{"compound": "trigonal NaPtIrO6", "space_group": "P-31c", "method": "r²SCAN", "magnitude of the Ir spin magnetic moment with spin-orbit coupling [Bohr magnetons]": 0.59}
{"compound": "tetragonal TiMnIr6", "space_group": "P4/mmm", "method": "r²SCAN", "Bader partial charge averaged over Ti sites [e]": 1.64, "Bader partial charge averaged over Mn sites [e]": 1.03, "Bader partial charge averaged over Ir sites [e]": -0.45}
{"compound": "SrPdBi", "space_group": "P-6m2", "method": "r2SCAN+rVV10", "Pd quadrupolar coupling constant CQ (absolute value) [MHz]": 158, "max. NQR freq. (Pd) [MHz]": 47.3, "Bi-site Vzz [×10²¹ V/m²]": 21.0, "ηQ(Bi)": 0.00, "Bi quadrupolar coupling constant CQ (absolute value) [MHz]": 215, "max. NQR freq. (Bi) [MHz]": 35.8}
{"compound": "orthorhombic La6Si7Br3", "space_group": "Pmmn", "system": "(011)-oriented surface, terminated by Br over Si", "method": "r²SCAN", "tensile surface stress τ averaged over in-plane directions [N/m]": 0.3}
{"compound": "orthorhombic La2CoAu", "space_group": "Amm2", "method": "r²SCAN", "remark": "metallic, and in good metals electrons carry most of the heat", "K/G": 3.44, "longitudinal acoustic velocity [km s⁻¹]": 3.08, "speed of sound (transverse waves) [km s⁻¹]": 1.41, "mean acoustic wave velocity [km s⁻¹]": 1.59, "Debye temperature θD [K]": 162, "lower limit of lattice thermal conductivity [W/mK]": 0.38}
{"compound": "α-GaGeTe", "method": "r2SCAN+D4", "total magnetic moment per atom [μB/atom]": 0.00}
{"compound": "Cd11In", "space_group": "I41/amd", "system": "(110) surface", "method": "r²SCAN", "surface formation energy [J/m2]": 0.51}
{"compound": "orthorhombic TaMoPt6", "space_group": "Pmm2", "method": "r²SCAN", "remark": "metallic, and in good metals electrons carry most of the heat", "K/G": 2.76, "longitudinal acoustic velocity [km s⁻¹]": 4.67, "speed of sound (transverse waves) [km s⁻¹]": 2.31, "mean acoustic wave velocity [km s⁻¹]": 2.59, "Debye temperature θD [K]": 310, "lower limit of lattice thermal conductivity [W/mK]": 0.83}
{"compound": "monoclinic Pd5Pt4", "space_group": "C2/m", "method": "MS0", "density of states within about 0.2 eV of the Fermi energy [states/eV per atom]": 1.782}
{"compound": "monoclinic K3GeSe3", "space_group": "C2/m", "method": "r²SCAN", "wavenumber of the lowest-lying optical phonon at the Brillouin zone centre (negative if imaginary) [cm^-1]": 46.87, "orientationally averaged electronic relative permittivity εr,∞": 4.037, "static refractive index n(0) averaged over directions": 2.009}
{"compound": "NaCuO2", "space_group": "Pnma", "system": "temperature: 300", "method": "HSE", "κph at 300 K along the most thermally conductive direction, from the BTE at the HSE06 level [W/mK]": 25.25, "average lattice thermal conductivity without isotope scattering at 300 K from the Boltzmann transport equation using HSE06 [W/mK]": 10.08, "four-phonon scattering rate normalized to the total rate for heat-carrying phonons at 300 K (BTE at the HSE06 level) [%]": 17.9, "mean free path above which phonons carry half of the heat at 300 K (Boltzmann transport, HSE06) [nm]": 10.3, "300 K lattice thermal conductivity (LTC) along a from the Peierls–Boltzmann equation using HSE06 [W/mK]": 1.90, "HSE06 phonon thermal conductivity in the b direction at 300 K from Boltzmann transport theory [W/mK]": 25.25}
{"compound": "hexagonal La3NiInS7", "space_group": "P63", "method": "r²SCAN", "elastic shear modulus [GPa]": 27.8, "tensile modulus [GPa]": 71.5, "Poisson's ratio ν": 0.29, "density [g/cm3]": 4.78, "inverse volume compressibility [GPa]": 55.6, "universal anisotropy index A^U": 0.19}
{"compound": "trigonal CsTa3O6(SeO3)2", "space_group": "P-3m1", "method": "LDA", "ΔHf [eV atom⁻¹]": -2.42}
{"compound": "rhombohedral EuNpO4", "space_group": "R-3m", "system": "Np-237 Mossbauer data", "method": "r²SCAN", "neptunium isomer shift referenced to NpAl2 [mm/s]": -32}
{"compound": "tetragonal Fr3Ca2Cl7", "space_group": "I4/mmm", "method": "r2SCAN+rVV10", "Bader partial charge averaged over Fr sites [e]": 0.88, "Bader partial charge averaged over Ca sites [e]": 1.59, "Bader partial charge averaged over Cl sites [e]": -0.83}
{"compound": "orthorhombic Rb3Ti2Br9", "space_group": "Cmc21", "method": "r2SCAN+U+rVV10", "300 K effective density of valence-band states NV [per cm³]": 3.4e+20, "energy offset ΔE to the next same-spin valence band [eV]": 0.00, "splitting between the highest spin-up and highest spin-down valence states [eV]": 1.04}
{"compound": "Cu0.75Ni2.25Pt", "space_group": "Pm-3m", "system": "random-alloy phase", "method": "r²SCAN", "ΔHf [eV atom⁻¹]": -0.08}
{"compound": "trigonal SrBiOsO6", "space_group": "P-31c", "method": "r²SCAN", "O 2p PDOS per atom integrated over occupied states": 4.9, "centroid of the occupied O 2p PDOS (EF = 0) [eV]": -3.70}
{"compound": "monoclinic Y2MgRhO6", "space_group": "P21/c", "method": "r²SCAN", "average atomic basin volume of yttrium from Bader analysis [Å3]": 12.1, "average atomic basin volume of magnesium from Bader analysis [Å3]": 4.4, "average atomic basin volume of rhodium from Bader analysis [Å3]": 10.6, "average atomic basin volume of oxygen from Bader analysis [Å3]": 12.4}
{"compound": "monoclinic Mg3SeS2", "space_group": "Cc", "method": "r²SCAN", "remark": "signs depend on the cell's orientation", "d11 [pC/N]": 3.8, "d12 [pC/N]": -3.8, "d13 [pC/N]": 0.0, "d15 [pC/N]": 5.2, "d24 [pC/N]": 5.4, "d26 [pC/N]": -7.5}
{"compound": "Ce3MgAlS7", "space_group": "P63", "method": "r²SCAN", "magnetic polarization J [T]": 0.13}
{"compound": "cubic TaCo2Zn", "space_group": "Fm-3m", "method": "r2SCAN + spin-orbit coupling", "orbital contribution to the Co magnetic moment with spins oriented along the c axis [Bohr magnetons]": 0.064, "orbital magnetic moment of cobalt with spins along the a axis [Bohr magnetons]": 0.059}
{"compound": "tetragonal K3InBr4", "space_group": "I4/mmm", "system": "+3.6% isotropic strain within the (001) plane", "method": "DSH", "calculated band gap Eg [eV]": 4.66}
{"compound": "triclinic C13H11FO4", "space_group": "P-1", "method": "r2SCAN+rVV10 shifted to the HSE06 gap", "direct optical absorption onset E_onset at 1 μm⁻¹ [eV]": 3.63, "calculated optical absorption onset relative to Eg [eV]": 0.01, "direct optical absorption onset E_onset at 10 μm⁻¹ [eV]": 3.63, "direct optical absorption coefficient α at λ = 589 nm [per μm]": 0.00, "η_max of an ideal 0.5 μm thick solar cell (direct transitions only) [%]": 0.8}